NbCoP2 (space group Pnma); r²SCAN; net magnetic moment per f.u.: 0.00 μ_B
ThBi2 (space group P4/nmm); r2SCAN+rVV10; magnetic moment: 0.00 μB/formula unit
Zr3C2Sb (space group P63/mmc); r²SCAN; magnetic moment: 0.00 μB per formula unit
NdTe2 (space group P4/nmm); r2SCAN+rVV10 (remark: 4f moments left out); total spin moment: 0.00 μB per formula unit
TaO2(NO3) (space group Cmce); r2SCAN+rVV10; net magnetic moment: 0.00 μB/formula unit
Th2SnPo (space group Fd-3m); r²SCAN; magnetic moment per formula unit: 0.00 μB
FeCo2Pt (space group Pmm2); LDA (VWN) (remark: another spin order may be lower); total spin moment per formula unit: 6.13 μB
Ni3Fe (space group R-3m); GGA-PBEsol; total spin moment: 4.25 μB/formula unit
Nb3FeN (space group Cmcm); r²SCAN; magnetic moment per formula unit: 0.00 μB
Mg2ZnCu2O5 (space group Imm2); PBEsol+U (remark: another spin order may be lower); total moment μ_tot: 1.99 μB per formula unit
ZrTc3 (space group Fm-3m); GGA-PBEsol; magnetic moment: 0.00 μB/formula unit
TlPbMnBr5 (space group C2/c); r2SCAN+U+rVV10; total spin moment per formula unit: 0.00 μB